Calculated properties

Calculations on TaAlPb₂O₆ (Fm3̄m) with PET-OMAD-S (machine-learned potential) yield a cell volume V (Z = 4) of 479.6 Å³. Calculations on Cu2VN2Br (P-6m2) with SevenNet-l3i5 (machine-learned potential) yield a cell volume V of 72.81 Å³ and a number of formula units Z of 1.